First-principles data

r2SCAN with HSE06's shift run on melt-quenched amorphous As13Sb34Se53 (remark: a learned potential made the glass) finished: RI at 1550 nm = 3.392
r2SCAN+rVV10 run on Y4SbTe7 (P-4m2) finished: g(EF) = 0.14 per eV per atom
r2SCAN+U run on CuCo2(AsO4)2 (P-1) finished: elastic constant C24 = 5.4 GPa, elastic constant C25 = 14.6 GPa, elastic constant C26 = -10.4 GPa, elastic constant C34 = 16.1 GPa, elastic constant C35 = 25.6 GPa, elastic constant C36 = -12.3 GPa
a learned potential run on melt-quenched amorphous (SiO2)0.592(Y2O3)0.246(Al2O3)0.162 finished: density = 3.505 g/cm^3, number of atoms per unit volume = 74.782 atoms/nm³, mean cation co-ordination number = 4.974
vdW-DF2 run on SrMgZrPt2 (I-4m2) finished: formation enthalpy = -1.02 eV/atom
r²SCAN run on BaCaAg (Cmcm) finished: formation enthalpy = -0.15 eV/atom
HSE run on Ti3TeS5 (P3m1) finished: calculated band-gap energy (incl. SOC) = 0.00 eV
r²SCAN run on La3PdSn2 (Pnma) finished: V/N = 30.9 Å³ per atom
HSE06 + spin-orbit coupling run on Al0.5Ga0.5N/Al0.1875Ga0.8125N on AlN(0001) finished: barrier height for electrons going from Al0.5Ga0.5N to Al0.1875Ga0.8125N = -0.383 eV, calculated bandgap of Al0.5Ga0.5N = 4.367 eV, calculated bandgap of Al0.1875Ga0.8125N = 3.693 eV
BLYP run on TiCo2Si6 (P-3m1), -2% biaxial strain in the (11-20) plane finished: near-Fermi-level density of states (DOS, window half-width ≈ 0.2 eV) = 0.368 states/eV per atom
r²SCAN run on Ba2Zn5Ga3 (P-4m2) finished: absorption cross section per unit volume of a small sphere in water from 400 to 700 nm = 17 μm²/μm³, absorption cross section per unit volume of a small sphere in water from 700 to 1350 nm = 5.7 μm²/μm³
r2SCAN+rVV10 with HSE06 band edges run on CdGaSbS (R3m), V_{Ga} (remark: further charges may be stable) finished: zero-phonon transition energy for hole capture by the q = -2 defect = 0.67 eV, relaxation energy E_rel (hole capture, initial charge -2) = 0.17 eV, mean phonon energy ħω for hole capture at q = -2 = 18 meV, Huang–Rhys factor (lower bound) for hole capture in the -2 charge state = 9.4, ΔEb (classical, nonradiative hole capture, q = -2) = 0.39 eV, vertical emission energy for radiative hole capture by the -2 state = 0.51 eV
r²SCAN run on Pd6Sn2Si (P-62m) finished: formation enthalpy = -0.62 eV/atom
r2SCAN+rVV10 run on LaCuSnSe3 (P21/m) finished: occupied Sn 5s band center relative to the valence band maximum = -5.62 eV, n(Sn 5p) per atom summed over filled states = 1.6, n(Se 4p) per atom summed over filled states = 4.6, occupied Se 4p band center relative to the valence band maximum = -2.97 eV
r2SCAN+rVV10 run on LaBiSe3 (P21/m) finished: avg. on-site spring constant k of La = 98 N/m, avg. on-site spring constant k of Bi = 85 N/m, avg. on-site spring constant k of Se = 78 N/m
r²SCAN run on LaMg2TaN4 (Pmn21) finished: average vibrational frequency of the lanthanum atoms = 128 cm-1, average vibrational frequency of the magnesium atoms = 310 cm-1, average vibrational frequency of the tantalum atoms = 186 cm-1, average vibrational frequency of the nitrogen atoms = 500 cm-1
r2SCAN+U run on BaLaCuTiO6 (P4/mmm) finished: shear modulus = 95 GPa, Young's modulus of elasticity = 239 GPa
r2SCAN+U run on Zn2WMoO6 (P21/c) finished: unsigned on-site spin magnetic moment (W, w/ SOC) = 0.49 μB, unsigned on-site spin magnetic moment (Mo, w/ SOC) = 1.74 μB, total spin moment (SOC included) = 3.97 μB per formula unit
r²SCAN run on MgIrPdGa (Pmmm) finished: average Bader charge of Mg = 1.62 e, average Bader charge of Ir = -1.37 e, average Bader charge of Pd = -0.85 e, average Bader charge of Ga = 0.60 e
r²SCAN run on Si5C2Sn3 (Cm), at 10 GPa finished: near-Fermi-level density of states (DOS, window half-width ≈ 0.2 eV) = 0.169 states/eV per atom
r²SCAN run on Ag3Cd4 (Immm) finished: ε′(633 nm) = -17, absorptive part ε2 of the complex permittivity for 633 nm light = 16
r2SCAN+U run on NiMn2O4 (Fdd2) finished: formation enthalpy = -1.74 eV/atom
r2SCAN + spin-orbit coupling run on Ta2Rh2GaSb (I-42d), electron transport (remark: The undoped crystal's own electrons and holes change the coefficient by 10 μV/K or more up to 10¹⁸ per cm³ at 900 K, and the second set's often at heavier doping and lower temperature too. Those values hang on the gap, and on giving electrons and holes the same relaxation time. HSE06 gives these bands a gap of 1.27 eV) finished: S at carrier concentration 1e+18 cm⁻³ and T = 300 K = -428 μV K⁻¹, S at carrier concentration 1e+19 cm⁻³ and T = 300 K = -245 μV K⁻¹, S at carrier concentration 1e+20 cm⁻³ and T = 300 K = -103 μV K⁻¹, S at carrier concentration 1e+21 cm⁻³ and T = 300 K = -22 μV K⁻¹
r2SCAN+rVV10 run on film of cubic NbIr3(110) on tetragonal Si3Ge(112) [diamond structure (110)] finished: minimum interfacial distance = 2.33 Å, interface dipole potential = -0.49 eV